First-principles data

When SnZnCdO4 (Imma) is calculated with SevenNet-0 (machine-learned potential), the unit cell volume is 375.1 Å³ and the number of formula units Z is 4.

We ran r2SCAN on Zr2Pd2Zn3 (C2/m) and found that its unit cell volume (14 atoms) is 234.6 Å³.

We ran r2SCAN on Mg5ScCa4 (P4/mmm) and found that its unit cell volume (Z = 1) is 295.3 Å³ and its volume per atom is 29.53 Å³.

When Zn3Au9Gd5Si4 (P-6) is calculated with PBE+U, the unit cell volume is 411.8 Å³ and the number of atoms in the cell is 21.

We ran SevenNet-l3i5 (machine-learned potential) on CuInO (Cmme) (remark: doubtful: it relaxed to a cell whose proportions differ from the given one's by over 8%) and found that its unit cell volume (Z = 4) is 211.6 Å³.

We ran r2SCAN on Sn4Pb (I4/m) and found that its unit cell volume is 282.2 Å³, its number of formula units Z is 2 and its volume per atom is 28.22 Å³.

We ran r2SCAN on PtGdCdGe2 (I-4m2) and found that its unit cell volume is 195.9 Å³ and its number of atoms in the cell is 10.

When RuCa2H6 (Fm-3m) is calculated with MACE-MPA-0 (machine-learned potential), the unit cell volume (Z = 4) is 379.5 Å³ and the volume per atom is 10.54 Å³.

We ran PBEsol+U on CuBOSe (Cc) and found that its unit cell volume is 207.4 Å³, its number of formula units Z is 4 and its volume per atom is 12.96 Å³.

When Bi2SbTe3 (P-3m1) is calculated with r2SCAN, the unit cell volume (Z = 1) is 195.1 Å³.

When WAlB (Cmcm) is calculated with r2SCAN+SOC, the unit cell volume (12 atoms) is 138.3 Å³.

We ran SevenNet-0 (machine-learned potential) on fluorite-type cobalt disilicide (Fm-3m) and found that its unit cell volume (Z = 4) is 154.2 Å³ and its volume per atom is 12.85 Å³.